DFT results

[GGA-PBEsol] rutile-type RuO2, -3% biaxial strain parallel to (001): density of states within about 0.2 eV of the Fermi level = 0.548 states/eV per atom, energy relative to the unstrained cell = 27.38 meV/atom, mean in-plane stress, positive in tension = -14.58 GPa
[r²SCAN] tetragonal ordered In0.75Ga0.25Bi [I-42m], same cell size and shape as In3GaSb4: density of states within about 0.2 eV of the Fermi level = 0.027 states/eV per atom
[MS-B86bl] TiTaAl6 [C2/m]: density of states within about 0.2 eV of the Fermi level = 0.310 states/eV per atom
[LAK] tetragonal Al1 V3 [P4/mmm], -0.8% biaxial strain parallel to (100): density of states within about 0.2 eV of the Fermi level = 0.685 states/eV per atom, mean Fermi velocity = 2.996 10⁵ m/s
[r2SCAN+SOC] tetragonal Ca4 Ir1 La4 Ru1 [I4/mmm], +0.5% biaxial strain parallel to (001): density of states within about 0.2 eV of the Fermi level = 0.799 states/eV per atom
[GGA-PBEsol] monoclinic Ag1 F8 La2 [C2/m], (010) slab, film 5.6 angstroms in thickness: density of states within about 0.2 eV of the Fermi level = 0.372 states/eV per atom
[mBEEF] tetragonal Mg1 Sn1 Zr4 [I422], same cell size and shape as Zr4AlSn: density of states within about 0.2 eV of the Fermi level = 0.949 states/eV per atom
[PBEsol+SOC] L12 VPt3, +3% biaxial strain parallel to (001): density of states within about 0.2 eV of the Fermi level = 1.103 states/eV per atom, largest spin moment on one atom = 1.383 μB, largest orbital moment on one atom, in size = 0.038 μB [lab value: unstrained VPt3 (phase not stated): ordered moment 1 μB (for V, 1.7 K, atomically ordered)]
[r²SCAN] Y2PdGa [P4/mmm]: density of states within about 0.2 eV of the Fermi level = 0.539 states/eV per atom, mean Fermi velocity = 4.575 10⁵ m/s, Drude plasma energy (mean over directions) = 3.873 eV, Drude plasma energy (in the basal plane) = 4.080 eV, Drude plasma energy (along c) = 3.422 eV, resistivity times mean free path, ρλ (mean over directions) = 17.21 10⁻¹⁶ Ω m²
[r2SCAN+rVV10] C1 Se1 Ta2 Te1, two-dimensional structure, 2L, parallel, top-layer Te over bottom-layer C: density of states within about 0.2 eV of the Fermi level = 0.187 states/eV per atom
[HSE] trigonal Lu1 N3 Zr2 [P-3m1]: density of states within about 0.2 eV of the Fermi level = 0.218 states/eV per atom
[rev-vdW-DF2] AuAgBr5 [C2/m], -0.8% biaxial strain in the (100) plane: density of states within about 0.2 eV of the Fermi level = 0.386 states/eV per atom, energy relative to the unstrained cell = 0.683 meV/atom, mean in-plane stress, positive in tension = -0.419 GPa
[HSE] Hf2PdN [Cmcm], +2% uniaxial strain along [100]: density of states within about 0.2 eV of the Fermi level = 0.495 states/eV per atom, energy relative to the unstrained cell = 4.241 meV/atom, uniaxial stress, positive in tension = 5.029 GPa
[vdW-DF] tetragonal Os1 Pt3 Si4 Y2 [P-4m2]: density of states within about 0.2 eV of the Fermi level = 0.316 states/eV per atom
[LDA] tetragonal N1 Sc3 Si1 [P4/mbm], (100) slab, film 9.1 angstroms in thickness: density of states within about 0.2 eV of the Fermi level = 0.945 states/eV per atom
[HSE06+D3(BJ)] trigonal Ge1 Nb2 S1 Te1 [P3m1]: density of states within about 0.2 eV of the Fermi level = 0.318 states/eV per atom